Computed values

Crystal & Symmetry & System & Method & Tensile surface stress averaged over directions [N/m] \\
\hline
GeSiS$_{3}$(010) surface & P2$_{1}$/c, no. 14 & outermost layer S, subsurface Ge & r2SCAN+rVV10 & -0.2 \\
MgPd5 & Cmmm & (010) surface, ending in 2 Pd over MgPd & DFT-r2SCAN & 1.9 \\
SnInBa$_{2}$(001) surface & P2$_{1}$/m, no. 11 & outermost layer Ba, subsurface In & DFT-r2SCAN & 0.4 \\
half-Heusler BiNiY(110) surface & - & outermost layer BiNiY, subsurface BiNiY & DFT-r2SCAN & 1.1 \\
rhombohedral double perovskite BiBa$_{2}$SbO$_{6}$(11$\bar{2}$0) surface & - & outermost layer half a plane of O, subsurface O & DFT-r2SCAN & 0.1 \\
Sn$_{3}$Zr$_{5}$N(10$\bar{1}$0) surface & P6$_{3}$/mcm, no. 193 & outermost layer Sn, subsurface Zr & DFT-r2SCAN & 3.3 \\
In$_{2}$AuNa(010) surface & Cmcm, no. 63 & outermost layer Na, subsurface 2 In & DFT-r2SCAN & 0.0 \\
CuEuP(0001) surface & P6$_{3}$/mmc, no. 194 & outermost layer half a plane of Eu, subsurface CuP & DFT-r2SCAN & 0.1 \\